Calculated properties

At the r2SCAN level, the Ag-Ga-Al compound Ag2Ga2Al3 (space group P-1, triclinic) shows a dip position in the reflection spectrum of 500 nm and a dip reflectance of 77 %.
At the r2SCAN level, yttrium aluminum germanide (YAlGe2) (space group I4/mmm, tetragonal) shows a dip position in the reflection spectrum of 690 nm and a dip reflectance of 47 %.
At the r2SCAN level, CaCoGa5 (space group P4/mmm) shows a dip position in the reflection spectrum of 630 nm and a dip reflectance of 57 %.
At the r2SCAN level, the La-Pt-Cu compound LaPtCu (space group P63/mmc, hexagonal) shows a dip position in the reflection spectrum of 710 nm and a dip reflectance of 43 %.
At the r2SCAN level, La3YAl4 (space group P4/mmm) shows a dip position in the reflection spectrum of 540 nm and a dip reflectance of 58 %.
At the r2SCAN level, hafnium titanium zinc nitride (Hf2TiZnN) (space group P4/mmm, tetragonal) shows a dip position in the reflection spectrum of 520 nm and a dip reflectance of 48 %.
At the r2SCAN level, yttrium magnesium sulfide (Y6Mg23S) (space group Fm-3m, cubic) shows a dip position in the reflection spectrum of 700 nm and a dip reflectance of 66 %.
According to r2SCAN+U, strontium iron scandium oxide (Sr3Fe2ScO9) (space group P-3m1, trigonal) has a dip position in the reflection spectrum of 550 nm and a dip reflectance of 18 %.